Calculated properties

Task: estimate the r²SCAN+rVV10 result for YGaPo2 [R-3m, no. 166].
Answer: states at Fermi level with spin-orbit coupling 0.02 per eV per atom

Q: What does DFT (r2SCAN) give for NiAsP [Pmn21]?
A: The states at the Fermi level is 0.31 per eV per atom.

Task: estimate the DFT-PBEsol result for Rb2Na2Au2SbP [Pm, no. 6].
Answer: mean electron effective mass 0.17 electron masses

Q: What does r²SCAN+rVV10 give for Bi2IrO7 [P21/c]?
A: The formation energy is -1.0 eV per atom.

Q: What does rigid-ion Morse (force field) give for Sr6GeO8 [Fm-3m] (remark: without LO-TO splitting)?
A: The highest zone-center phonon frequency is 635 cm⁻¹.

Task: estimate the r²SCAN+rVV10 result for the (0 0 1) facet of In2Sn [C2/m, no. 12].
Answer: surface energy 0.5 J/m²

Q: What does r²SCAN with HSE06 band edges give for HfSi on Si(001), with segregated Bi (remark: this method failed its lab check)?
A: The electron barrier is 0.38 eV and the hole barrier is 0.74 eV.

Q: What does rVV10 give for V3Te2 [I4/mmm, no. 139]?
A: The volume is 20 Å³ per atom.

Task: estimate the DFT (r2SCAN) result for La6RuRh2Pt [R3, no. 146].
Answer: shear modulus 17.0 GPa, Young's modulus 45.6 GPa, Poisson ratio 0.35, density 7.45 g/cm³, hydrostatic bulk modulus 49.4 GPa and universal anisotropy index 0.17

Q: What does DFT (r2SCAN) give for GaAlSb2 [R3m, no. 160]?
A: The rms displacement along one axis (Al, 0 K) is 5.4 pm, the rms displacement along one axis (Al, 300 K) is 10.5 pm, the rms displacement along one axis (Ga, 0 K) is 4.5 pm, the rms displacement along one axis (Ga, 300 K) is 10.7 pm, the rms displacement along one axis (Sb, 0 K) is 3.9 pm and the rms displacement along one axis (Sb, 300 K) is 9.8 pm.

Task: estimate the r²SCAN+U result for MnTiO4 [P21/c, no. 14].
Answer: elastic constant (C46) -42.4 GPa

Q: What does DFT (r2SCAN) give for SrCdCu4O6 [Pmm2] (+3.6% biaxial strain in the (001) plane, other dimensions held)?
A: The lowest optical phonon at the zone centre (negative if imaginary) is 52.75 cm⁻¹.